DFT results

* monoclinic In₅Ni₂Sc₄ (P2/m): r²SCAN shear modulus 44 GPa, Young's modulus 112 GPa
* BaSn2O3 (C2/c): r²SCAN field gradient Vzz (Ba) -14.7 ×10²¹ V/m², field gradient's asymmetry (Ba) 0.72, quadrupole coupling size (Ba) 84.1 MHz, highest NQR line (Ba) 45.6 MHz, field gradient Vzz (Sn) -25.5 ×10²¹ V/m², field gradient's asymmetry (Sn) 0.43
* amorphous Ge31Se44Te25: r2SCAN with HSE06's shift (remark: a learned potential made the glass) refractive index at 1550 nm 3.052
* 4H-carborundum, copper atom occupying a carbon lattice site (Cu_C), site at 0 0 0.19, multiplicity 2, Wyckoff letter a: r2SCAN with HSE06 band edges (remark: further charges may be stable) emission width at 300 K (electron capture at charge +2) 0.45 eV
* γ-MoC (P-6m2), +2% biaxial strain in the (0001) plane, other dimensions held: r2SCAN+rVV10 density of states within about 0.2 eV of the Fermi level 0.209 states/eV per atom, mean Fermi velocity 5.625 10⁵ m/s, energy relative to the unstrained cell 21.15 meV/atom, mean in-plane stress, positive in tension 15.74 GPa
* Ag(111)/Bi₂O₂Se(103): r2SCAN+rVV10 (remark: this method failed a lab check: work of separation) work of separation 0.971 J/m²
* alpha-NiMoO4 (C2/m): r2SCAN+U energy above hull 0.0 meV/atom, density 4.92 g/cm³
* InAsS4 (I-4): r2SCAN and r2SCAN+rVV10 highest polar longitudinal frequency 427 cm-1
* orthorhombic Ag₂S₂SnTe (Imm2): r2SCAN+SOC (remark: The undoped crystal's own electrons and holes change the coefficient by 10 μV/K or more up to 10¹⁹ per cm³ at 600 K and up to 10¹⁹ at 900 K, and the second set's often at heavier doping and lower temperature too. Those values, of which some even have their sign reversed, hang on the gap, and on giving electrons and holes the same relaxation time. r2SCAN usually makes a gap too narrow. HSE06 gives these bands a gap of 0.94 eV) undoped Seebeck coefficient with scattering by density of states (300 K) -621 μV/K, undoped Seebeck coefficient with scattering by density of states (600 K) -300 μV/K, undoped Seebeck coefficient with scattering by density of states (900 K) -197 μV/K
* orthorhombic F₂₂Hf₃Sr₅ (P2₁2₁2): r²SCAN mean Bader basin volume (Sr) 15.9 Å³, mean Bader basin volume (Hf) 9.3 Å³, mean Bader basin volume (F) 13.4 Å³
* tetragonal BeCd₄Se₅ (I-4): r2SCAN+rVV10 highest phonon frequency 463 cm-1, highest longitudinal phonon frequency at gamma 462 cm-1, mean phonon frequency 160 cm-1, Debye temperature of the mean phonon frequency 307 K, widest phonon gap 229 cm-1, zero point energy 29.7 meV/atom
* YSc2Pt3 (P4/mmm): r²SCAN interband ε2 (3 eV) 3.9, interband ε2 (5 eV) 17
* orthorhombic AlDy₂Ni₂(101) (Immm), Dy termination above 2 Ni: r²SCAN work function 2.6 eV
* orthorhombic C₃CdKN₃O₃ (Pnma): r²SCAN electron effective mass 0.79 electron masses
* orthorhombic BFN₂Sr₂ (Pnma), nitrogen antisite on the boron site (N_B): r2SCAN with HSE06 band edges zero phonon line (electron capture at charge +1) 2.49 eV, relaxation energy (electron capture at charge +1) 1.47 eV, mean phonon energy (electron capture at charge +1) 88 meV, lower bound on the Huang Rhys factor (electron capture at charge +1) 16.7, classical barrier to nonradiative capture (electron capture at charge +1) 0.18 eV, emission peak if radiative (electron capture at charge +1) 1.02 eV
* amorphous C60B40 at 2.356 g/cm³: r2SCAN+rVV10 (remark: a learned potential made the glass) Cahill-Pohl minimum thermal conductivity at 300 K 1.8 W/(m K), Cahill-Pohl minimum thermal conductivity at high temperature 3.6 W/(m K), longitudinal speed of sound 12.1 km/s, transverse speed of sound 6.94 km/s